- AgCuIn2S4 (space group I-4, tetragonal), 4 GPa: PBEsol0 calculated smallest direct gap 2.001 eV
- NaPr(SeO4)2 (space group P-1), at 300 K: DFT (r2SCAN) lattice thermal conductivity 1.2 W/(m K), isotopically pure lattice thermal conductivity 1.2 W/(m K), lattice thermal conductivity in 100 nm grains 1.1 W/(m K), lattice thermal diffusivity 0.57 mm²/s, isochoric heat capacity 2.17 MJ/(m³ K), heat capacity weighted anharmonic linewidth percent of frequency 5.4
- HfS3(001) [P21/m] deposited on RbBr(100) [Fm-3m]: r2SCAN+rVV10 work of separation 0.24 J/m², shortest distance across 3.68 Å, interface dipole 0.10 eV
- Ag5GaAl2 (space group Immm, orthorhombic): DFT (r2SCAN) interband ε2 (3 eV) 6.7, interband ε2 (5 eV) 3.4
- Gd2W4O15 (space group P-1, triclinic): DFT (r2SCAN) elastic constant (C45) -0.1 GPa, elastic constant (C46) 5.9 GPa, elastic constant (C56) 3.7 GPa
- LaRh2Si2N (space group I4/mmm, tetragonal), (100) in-plane biaxial strain of +4.5%, no out-of-plane cell relaxation: HISS lowest optical phonon at the zone centre (negative if imaginary) 78.96 cm⁻¹
- CuNi4Se8 (space group F-43m): r2SCAN, harmonic top of the phonon spectrum by r2SCAN 278 cm⁻¹, lowest phonon among the waves that double the cell (negative if imaginary) by r2SCAN 44 cm⁻¹, ratio of the lowest phonon gap's upper edge to its lower (1 if there is no gap) by r2SCAN 1.07, harmonic heat capacity per volume at 298 K by r2SCAN 2.021 MJ/(m³·K)
- Zr3Sn (space group I-4, tetragonal): DFT (r2SCAN) bulk modulus 98 GPa
- BaAlNbO5 (space group C2/c), La on Ba's site: r2SCAN with HSE06 band edges (remark: further charges may be stable) zero phonon line (hole capture at charge 0) 3.86 eV, relaxation energy (hole capture at charge 0) 0.73 eV, mean phonon energy (hole capture at charge 0) 90 meV, lower bound on the Huang Rhys factor (hole capture at charge 0) 8.1, classical barrier to nonradiative capture (hole capture at charge 0) 3.38 eV, emission peak if radiative (hole capture at charge 0) 3.14 eV
- Ag5InF8 (space group C2/m, monoclinic): r2SCAN shifted to the HSE06 gap calculated onset above band gap 0.40 eV, onset of direct absorption at 10 per μm 5.64 eV, direct absorption at 589 nm 0.00 per μm, efficiency of an ideal solar cell 0.5 μm thick by direct absorption 8.3 %
- LaPtSi (space group I41md, tetragonal), ε_biax = -0.5% in the (001) plane: hybrid DFT (HSE06) volume 22 Å³/atom
- MnFe6In3GaGeO18 (space group Pnn2, orthorhombic): r2SCAN+U (remark: the magnetic order is undecided) largest atomic moment 4.21 μB, magnetisation 0.17 T, lead of parallel spins over the best other order -205 meV per magnetic atom